Calculated properties

r2SCAN meta-GGA run on In4Sn in C2/m, #12 finished: average In Bader charge = 0.04 e, average Sn Bader charge = -0.16 e
r2SCAN meta-GGA run on Zr2Ti4In3N3 in C2/c, #15 finished: average Zr Bader charge = 1.51 e, average Ti Bader charge = 1.39 e, average In Bader charge = -0.91 e, average N Bader charge = -1.96 e
r2SCAN meta-GGA run on Mn3Co3Ga2 in Pmmm, #47 finished: average Mn Bader charge = 0.41 e, average Co Bader charge = -0.23 e, average Ga Bader charge = -0.27 e
r2SCAN meta-GGA run on RhSbAs in P2_1/c, #14 finished: average Rh Bader charge = -0.36 e, average Sb Bader charge = 0.45 e, average As Bader charge = -0.09 e